r²SCAN run on Y6NiPd in Pmc21 finished: electric field gradient Vzz at Ni = 6.47 ×10²¹ V/m², electric field gradient asymmetry η at the nickel nucleus = 0.63, size of the Ni NMR quadrupolar coupling CQ = 25.4 MHz, highest nuclear quadrupole resonance frequency of nickel = 13.5 MHz, electric field gradient Vzz at Pd = 14.7 ×10²¹ V/m², electric field gradient asymmetry η at the palladium nucleus = 0.36
r²SCAN run on Zn₁₆MgY₂ in R3m, no. 160 finished: electric field gradient Vzz at Mg = -0.57 ×10²¹ V/m², electric field gradient asymmetry η at the magnesium nucleus = 0.00, size of the Mg NMR quadrupolar coupling CQ = 2.73 MHz, highest nuclear quadrupole resonance frequency of magnesium = 0.819 MHz
r²SCAN run on Ca6CuAg3 in P21/m finished: electric field gradient Vzz at Cu = -1.69 ×10²¹ V/m², electric field gradient asymmetry η at the copper nucleus = 0.91, size of the Cu NMR quadrupolar coupling CQ = 9.00 MHz, highest nuclear quadrupole resonance frequency of copper = 5.08 MHz
r²SCAN run on IrSc₃Y₃Te₂ in P-62m, no. 189 finished: electric field gradient Vzz at Te = -9.69 ×10²¹ V/m², electric field gradient asymmetry η at the tellurium nucleus = 0.00
r2SCAN+rVV10 run on TaSn₂Tl₃Se₆ in C2/m, no. 12 finished: electric field gradient Vzz at Sn = -0.89 ×10²¹ V/m², electric field gradient asymmetry η at the tin nucleus = 0.37, electric field gradient Vzz at Ta = 5.31 ×10²¹ V/m², electric field gradient asymmetry η at the tantalum nucleus = 0.55, size of the Ta NMR quadrupolar coupling CQ = 407 MHz, highest nuclear quadrupole resonance frequency of tantalum = 84.5 MHz
r²SCAN run on AuRbC₂ in P4/mmm, no. 123 finished: electric field gradient Vzz at Rb = 8.11 ×10²¹ V/m², electric field gradient asymmetry η at the rubidium nucleus = 0.00, size of the Rb NMR quadrupolar coupling CQ = 26.2 MHz, highest nuclear quadrupole resonance frequency of rubidium = 13.1 MHz, electric field gradient asymmetry η at the carbon nucleus = 0.00
r²SCAN run on Y2WMnSi2C in Cm finished: electric field gradient Vzz at C = -2.95 ×10²¹ V/m², electric field gradient asymmetry η at the carbon nucleus = 0.42
r²SCAN run on Nb4CuSi in P4/mcc finished: electric field gradient Vzz at Nb = 5.32 ×10²¹ V/m², electric field gradient asymmetry η at the niobium nucleus = 0.38, size of the Nb NMR quadrupolar coupling CQ = 41.2 MHz, highest nuclear quadrupole resonance frequency of niobium = 6.78 MHz, electric field gradient Vzz at Cu = 0.55 ×10²¹ V/m², electric field gradient asymmetry η at the copper nucleus = 0.00
r²SCAN run on Au₂Ag₃Sc₃ in P-62m, no. 189 finished: electric field gradient Vzz at Sc = 2.87 ×10²¹ V/m², electric field gradient asymmetry η at the scandium nucleus = 0.45, size of the Sc NMR quadrupolar coupling CQ = 15.3 MHz, highest nuclear quadrupole resonance frequency of scandium = 3.21 MHz, electric field gradient Vzz at Ag = 11.8 ×10²¹ V/m², electric field gradient asymmetry η at the silver nucleus = 0.05
r2SCAN+rVV10 run on C₂₂H₃₆N₆NiO₂S₄ in P-1, no. 2 finished: electric field gradient Vzz at Ni = -16.0 ×10²¹ V/m², electric field gradient asymmetry η at the nickel nucleus = 0.27, size of the Ni NMR quadrupolar coupling CQ = 62.8 MHz, highest nuclear quadrupole resonance frequency of nickel = 31.7 MHz, electric field gradient Vzz at O = -12.5 ×10²¹ V/m², electric field gradient asymmetry η at the oxygen nucleus = 0.53
r²SCAN run on In₄IrNiY₂ in Amm2, no. 38 finished: electric field gradient Vzz at Ni = 1.94 ×10²¹ V/m², electric field gradient asymmetry η at the nickel nucleus = 0.80, size of the Ni NMR quadrupolar coupling CQ = 7.60 MHz, highest nuclear quadrupole resonance frequency of nickel = 4.18 MHz
r2SCAN+rVV10 run on PdZnCs₂Cl₆ in I4/mmm, no. 139 finished: electric field gradient Vzz at Cs = -0.49 ×10²¹ V/m², electric field gradient asymmetry η at the cesium nucleus = 0.00, size of the Cs NMR quadrupolar coupling CQ = 0.041 MHz, highest nuclear quadrupole resonance frequency of cesium = 0.009 MHz, electric field gradient Vzz at Zn = -13.5 ×10²¹ V/m², electric field gradient asymmetry η at the zinc nucleus = 0.00